Computed values

With DFT-HSE06, we obtain for Bi2MgCoO6 (P21/c) a sizes of the largest moments within atomic spheres (O) of 0.16 μB and a sizes of the largest moments within atomic spheres (Co) of 0.10 μB.